Computed values

PdNi3Au3In5 [No. 156] / PBEsol+DMFT / electronic specific heat coefficient Cel/T: 21.24 mJ/(mol K²)
Sc2Mn4Cu3C3 [C2/c] / r2SCAN / hull distance: 72 meV per atom / E_coh per atom: 4.85 eV per atom / total DOS at the Fermi energy: 0.49 per eV per atom / bare Sommerfeld coefficient: 13.9 mJ/(mol K²) / crystal density: 6.33 g/cm³
β-Au7Ga2 / r2SCAN / hull distance: 27 meV per atom / E_coh per atom: 3.37 eV per atom / total DOS at the Fermi energy: 0.23 per eV per atom / bare Sommerfeld coefficient: 4.95 mJ/(mol K²) / crystal density: 16.32 g/cm³ / energy of formation including the spin-orbit interaction: -0.080 eV per atom
NbMo3 [No. 71] / PBEsol+DMFT / electronic specific heat coefficient Cel/T: 5.052 mJ/(mol K²)
amorphous C43Si31H26 at 2.373 g/cm³ / r²SCAN+rVV10 (remark: a learned potential made the glass) / vibrational entropy at room temperature: 0.972 k_B per atom / ZPE: 157 meV per atom
Sc3CoPt2 [No. 65] / r2SCAN / hull distance: 2 meV per atom / E_coh per atom: 5.70 eV per atom / total DOS at the Fermi energy: 0.42 per eV per atom / bare Sommerfeld coefficient: 5.88 mJ/(mol K²) / crystal density: 9.45 g/cm³ / energy of formation including the spin-orbit interaction: -0.995 eV per atom
BaMg3Ge2 [C2/m] / r2SCAN / hull distance: 48 meV per atom / E_coh per atom: 2.95 eV per atom / total DOS at the Fermi energy: 0.32 per eV per atom / bare Sommerfeld coefficient: 4.56 mJ/(mol K²) / crystal density: 4.01 g/cm³
RbSc5Te8 [No. 12] / r²SCAN+rVV10 / lattice vibrational entropy at 50 K: 98 J/(mol K) / lattice vibrational entropy at 100 K: 244 J/(mol K) / lattice vibrational entropy at 200 K: 448 J/(mol K) / lattice vibrational entropy at 298 K: 580 J/(mol K) / lattice vibrational entropy at 600 K: 819 J/(mol K) / lattice vibrational entropy at 1000 K: 995 J/(mol K)
Hf2(CN2)N2 [No. 164] / r2SCAN / Cv(50 K): 21.7 J/(mol K) / Cv(100 K): 56.0 J/(mol K) / Cv(200 K): 95.2 J/(mol K) / Cv(298 K): 119.0 J/(mol K) / Cv(600 K): 150.5 J/(mol K) / Cv(1000 K): 163.1 J/(mol K)
YbPtGa [Pnma] / r2SCAN / hull distance: 0.0 meV per atom / E_coh per atom: 4.62 eV per atom / total DOS at the Fermi energy: 0.95 per eV per atom / bare Sommerfeld coefficient: 6.72 mJ/(mol K²) / crystal density: 12.61 g/cm³ / energy of formation including the spin-orbit interaction: -1.119 eV per atom
Ti20Al3Si9 [No. 6] / r2SCAN / hull distance: 21 meV per atom / E_coh per atom: 5.25 eV per atom / total DOS at the Fermi energy: 0.53 per eV per atom / bare Sommerfeld coefficient: 40.0 mJ/(mol K²) / crystal density: 4.26 g/cm³
YAuIn2 [I4/mmm] / r2SCAN / hull distance: 34 meV per atom / E_coh per atom: 3.73 eV per atom / total DOS at the Fermi energy: 0.33 per eV per atom / bare Sommerfeld coefficient: 3.12 mJ/(mol K²) / crystal density: 9.31 g/cm³ / energy of formation including the spin-orbit interaction: -0.650 eV per atom
Y6NiIn2 [No. 189] / r2SCAN / hull distance: 16 meV per atom / E_coh per atom: 4.22 eV per atom / total DOS at the Fermi energy: 0.72 per eV per atom / bare Sommerfeld coefficient: 15.30 mJ/(mol K²) / crystal density: 5.46 g/cm³
Sr2Fe3O3S2 [No. 55] / r2SCAN / Cv(50 K): 52 J/(mol K) / Cv(100 K): 126 J/(mol K) / Cv(200 K): 195 J/(mol K) / Cv(298 K): 221 J/(mol K) / Cv(600 K): 241 J/(mol K) / Cv(1000 K): 246 J/(mol K)
YRu [No. 221] / r2SCAN / hull distance: 37 meV per atom / E_coh per atom: 5.50 eV per atom / total DOS at the Fermi energy: 0.60 per eV per atom / bare Sommerfeld coefficient: 2.84 mJ/(mol K²) / crystal density: 8.09 g/cm³
Cu3Au3Al2 [No. 71] / r2SCAN / hull distance: 76 meV per atom / E_coh per atom: 3.82 eV per atom / total DOS at the Fermi energy: 0.29 per eV per atom / bare Sommerfeld coefficient: 5.44 mJ/(mol K²) / crystal density: 11.82 g/cm³ / energy of formation including the spin-orbit interaction: -0.195 eV per atom
V2CrPtN [No. 123] / r2SCAN / hull distance: 57 meV per atom / E_coh per atom: 5.45 eV per atom / total DOS at the Fermi energy: 0.69 per eV per atom / bare Sommerfeld coefficient: 8.10 mJ/(mol K²) / crystal density: 9.87 g/cm³ / energy of formation including the spin-orbit interaction: -0.788 eV per atom
Co3PtNi2 [C2/m], (100) surface, 11.4 Å film / PBEsol+DMFT / electronic specific heat coefficient Cel/T: 155.76 mJ/(mol K²)
Pd8AlGe2 [No. 71] / r2SCAN / hull distance: 23 meV per atom / E_coh per atom: 4.54 eV per atom / total DOS at the Fermi energy: 0.29 per eV per atom / bare Sommerfeld coefficient: 7.6 mJ/(mol K²) / crystal density: 10.31 g/cm³
ordered HfGa1.5Al1.5 [No. 47] / r2SCAN / hull distance: 63 meV per atom / E_coh per atom: 4.39 eV per atom / total DOS at the Fermi energy: 0.41 per eV per atom / bare Sommerfeld coefficient: 3.92 mJ/(mol K²) / crystal density: 8.05 g/cm³ / energy of formation including the spin-orbit interaction: -0.384 eV per atom
NbCoAl [P-62m] / r2SCAN / hull distance: 106 meV per atom / E_coh per atom: 5.26 eV per atom / total DOS at the Fermi energy: 0.15 per eV per atom / bare Sommerfeld coefficient: 1.08 mJ/(mol K²) / crystal density: 6.92 g/cm³
ZnNi2O4 [No. 88] / r²SCAN+U / lattice vibrational entropy at 50 K: 4.2 J/(mol K) / lattice vibrational entropy at 100 K: 21.0 J/(mol K) / lattice vibrational entropy at 200 K: 69.3 J/(mol K) / lattice vibrational entropy at 298 K: 114.8 J/(mol K) / lattice vibrational entropy at 600 K: 218.4 J/(mol K) / lattice vibrational entropy at 1000 K: 303.1 J/(mol K)
La2NiGa [Amm2] / PBEsol+DMFT / electronic specific heat coefficient Cel/T: 12.512 mJ/(mol K²)
Y11Pt4Ga9 [No. 65] / r2SCAN / hull distance: 80 meV per atom / E_coh per atom: 4.79 eV per atom / total DOS at the Fermi energy: 0.48 per eV per atom / bare Sommerfeld coefficient: 26.9 mJ/(mol K²) / crystal density: 7.46 g/cm³ / energy of formation including the spin-orbit interaction: -0.884 eV per atom